DFT results

r²SCAN gives Sc4S3 (Cmmm, no. 65) an RMS Fermi speed of 0.35 ×10⁶ m/s, an Allen–Dynes logarithmically averaged phonon energy of 21 meV, a coupling-weighted RMS phonon energy of 25 meV, a product λ⟨ω²⟩ of electron-phonon coupling strength and mean-square phonon energy of 220 meV², a λ-weighted median phonon energy of 21 meV and a highest phonon energy ħω_max of 47 meV.
r²SCAN gives NiIr2 (Immm, no. 71) an RMS Fermi speed of 0.45 ×10⁶ m/s, an Allen–Dynes logarithmically averaged phonon energy of 18 meV, a coupling-weighted RMS phonon energy of 20 meV, a product λ⟨ω²⟩ of electron-phonon coupling strength and mean-square phonon energy of 140 meV², a λ-weighted median phonon energy of 19 meV and a highest phonon energy ħω_max of 30 meV.